Calculated properties

| formula | symmetry | functional | remark | result |
|---|---|---|---|---|
| SiS2 | P6_3/mmc | r2SCAN+D4 | - | cell volume (6 atoms) 109.6 Å³; volume per atom 18.26 Å³ |
| AuPdPt4 | P4/mmm | PET-MAD-S 1.6 (machine-learned potential) | - | volume of the conventional unit cell (6 atoms) 94.09 Å³ |
| TiBa2O4 | P2_1/c | DFT (r2SCAN) | - | unit cell volume (Z = 4) 497.8 Å³; volume per atom 17.78 Å³ |
| Rh4MgCa3N4 | I4/mmm | DFT (PBEsol) | - | volume of the unit cell (24 atoms) 354.8 Å³; volume per atom 14.78 Å³ |
| AlGaYN3 | Cm | MACE-MPA-0 (machine-learned potential) | - | conventional cell volume 312.7 Å³; number of formula units Z 4 |
| ZnTi4 | I4/mmm | DFT (PBEsol) | doubtful: it relaxed to a cell whose proportions differ from the given one's by over 8% | unit cell volume (Z = 2) 159.9 Å³; volume per atom 15.99 Å³ |
| SrScPt2Ga2 | P-3m1 | DFT (PBEsol) | - | unit cell volume 121.0 Å³; number of formula units Z 1; volume per atom 20.17 Å³ |
| BiAsTeSe2 | R3m | optB88-vdW | - | volume of the unit cell (hexagonal axes) 425.9 Å³; number of formula units Z 3 |
| TcTaHf | I4mm | DFT (r2SCAN) | - | volume of the unit cell 105.6 Å³; number of formula units Z 2 |
| Pt2TbLi | Fm-3m | DFT (PBEsol) | - | cell volume (Z = 4) 280.0 Å³ |
| CoMnB | Pnma | DFT (PBEsol) | - | cell volume V 105.1 Å³; number of formula units Z 4; volume per atom 8.760 Å³ |
| In3RhY4 | P4/mmm | DFT (r2SCAN) | - | unit-cell volume 198.8 Å³; number of atoms in the cell 8 |
| Al4Co2RhIr | P4/mmm | DFT (r2SCAN) | doubtful | unit cell volume 199.7 Å³; number of atoms in the cell 16 |
| ZnSe6 | C2 | r2SCAN+rVV10 | - | cell volume V 340.3 Å³; number of formula units Z 2 |
| InPtSi | P4/nmm | DFT (r2SCAN) | - | unit-cell volume (6 atoms) 111.7 Å³; volume per atom 18.62 Å³ |
| TiS2 | P6_3/mmc | r2SCAN+D3(BJ) | - | volume of the conventional unit cell (6 atoms) 115.4 Å³ |